First-principles data

Within r2SCAN with HSE06 band edges, a ZrNi2Ga/AlN (0001) stack (remark: this method failed its lab check) is found to have an electron injection barrier of 2.68 eV and a hole injection barrier of 2.93 eV.
Within r2SCAN+rVV10 with HSE06 band edges, I-42d MgGeP2 (110) covered by Fm-3m Rh2P (110) (remark: this method failed a lab check: a barrier's change between two metals on one substrate) is found to have an electron injection barrier of 0.87 eV and a hole injection barrier of 1.21 eV.
a CoIn2/4H-SiC (0001) stack was studied in r2SCAN with HSE06 band edges (remark: this method failed its lab check), where its electron injection barrier equals 1.12 eV and its hole injection barrier equals 2.01 eV.
Within r2SCAN with HSE06 band edges, a NbB/AlAs (110) stack (remark: this method failed its lab check) is found to have an electron injection barrier of 0.86 eV and a hole injection barrier of 1.13 eV.